Calculated properties

C5H3ClN2O2 (P1), at 2 GPa by HSE06+BSE → ground-state direct-exciton binding energy 2.660 eV, lowest optically allowed excitonic transition energy 2.668 eV
Al1 Ir1 W6 (Pm-3) by DFT (LDA) → formation energy -0.06 eV atom⁻¹
As1 Ti6 (P-31m) by DFT (LDA) → density of states within about 0.2 eV of the Fermi energy 0.681 states/eV per atom
Br3 Cl4 Nb3 Te1 (P3m1) by r2SCAN + SOC → valence-band spin-splitting energy 0.00 meV, conduction-band spin splitting Δc 0.00 meV
CrB-type yttrium monosilicide, -1.5% uniaxial strain along [010] by optPBE-vdW (remark: without LO-TO splitting) → ω_max(Γ) 332 cm^-1
N4 Na1 Zr3 (Cmmm) by DFT (r2SCAN) → rigidity modulus 156 GPa, Young modulus 375 GPa
Cd1 Ir1 Li1 Pd3 Zn2 (Cmme), (001) facet by DFT (r2SCAN) → surface energy 1.28 J/m²
Fe4 Mn1 Pt3 (C2/m) by PBEsol+DMFT → highest long-lived on-site d-electron moment in the paramagnetic (PM) phase 3.237 Bohr magnetons, maximum equal-time d-shell moment 3.486 Bohr magnetons
Cd1 In1 Si2 Sr4 (Pmm2), 2 + 2 superlattice by DFT (r2SCAN) → spectral reflectance at 589 nm 41.69 %, 589 nm refractive index 2.744, k at 589 nm 2.192, 193 nm refractive index 1.016, k at 193 nm 1.569
CBrN (Pmmn), on the lattice of CClN by HSE06+BSE → ground-state direct-exciton binding energy 1.621 eV, lowest optically allowed excitonic transition energy 4.494 eV, index of refraction n at a wavelength of 589 nm accounting for electron-hole attraction 1.922
Tl2SeS4 (C2/m) by r2SCAN+rVV10 → formation energy -0.17 eV atom⁻¹
Hg2BeTe3 (Cmc21) by AMSET without the carriers' screening of phonons (r2SCAN's bands fitted to HSE06's, with spin-orbit coupling) → electron mobility at 600 K (AMSET) 279 cm²/(V s), n-type Seebeck coefficient S (10¹⁹ cm⁻³, 600 K, AMSET) -116 μV K⁻¹, AMSET electron mobility along the second-best axis at 600 K 276 cm²/(V s), electron POP scattering rate at 600 K (undoped crystal) 58.2 per ps, POP share of the total electron scattering rate at 600 K (pure crystal) 96 %, thermoelectric power factor (PF) anisotropy ratio, best/worst axis, with electron doping optimised for the best axis (AMSET, T = 600 K) 2.5
GaGeAsSe (P3m1) by r2SCAN+rVV10 → bulk modulus 33 GPa
Cu23 Yb6 (Fm-3m) by DFT (r2SCAN) (remark: metallic, and in good metals electrons carry most of the heat) → K/G 2.49, longitudinal acoustic velocity 3.92 km/s, shear wave velocity 2.01 km/s, average sound velocity 2.25 km/s, Debye temp. 272 K, glass limit of κ_lat 0.73 W/(m·K)
Hf3 Pt1 S7 Te1 (R3m) by hybrid DFT (HSE06) → formation energy -1.25 eV atom⁻¹
Al1 Ge1 S1 (R-3m), at 600 K by r2SCAN+rVV10 → lattice thermal conductivity (kL) 10 W/(m·K), isotopically pure lattice thermal conductivity 11 W/(m·K), lattice thermal conductivity of a polycrystal with 100 nm grains 6.5 W/(m·K), lattice thermal diffusivity (D_lat) 5.8 mm²/s, isochoric heat capacity per unit volume 1.81 MJ/(m³ K), heat-capacity-weighted anharmonic linewidth (% of frequency) 1.5
P1 Rh1 S1 (P213) by DFT (r2SCAN) → dE_g/dP 12.3 meV/GPa, theoretical volume deformation potential of the band gap aV -2.13 eV, theoretical slope of the minimum direct gap vs. ln(V/V0) -2.15 eV, bulk modulus −V(∂P/∂V) 174 GPa
bcc potassium metal by rVV10 → a 5.135 angstrom [measured: a = 5.31 Å (bcc)]
tungsten thiotetrabromide (P-1) by rev-vdW-DF2 → theoretical direct band gap 1.283 eV
Au1 Ga3 Sn4 Sr2 (P-4m2) by DFT (r2SCAN) → absorptive part of the interband relative permittivity at 3 eV 19, absorptive part of the interband relative permittivity at 5 eV 4.9
dipotassium tellurate (Fddd) by DFT (r2SCAN) → mh* along c 6.6 m_e, hole eff. mass (b direction) 8.9 m_e, effective mass of holes in the a direction 16 m_e
P2 S7 (P-1) by r2SCAN+rVV10 → mean Bader atomic volume of phosphorus 10.3 Å^3, mean Bader atomic volume of sulfur 27.7 Å^3
Ba1 La3 O12 Ti4 (P1) by r2SCAN+U → K/G 2.15, longitudinal acoustic velocity 6.60 km/s, shear wave velocity 3.54 km/s, average sound velocity 3.95 km/s, Debye temp. 504 K, glass limit of κ_lat 1.4 W/(m·K)
orthorhombic CsPbBr3 (Pnma), +1.6% uniaxial strain along [001] by DFT (r2SCAN) → E_strained − E_unstrained 0.538 meV atom⁻¹, stress along the uniaxial loading direction (positive for tension) 0.272 GPa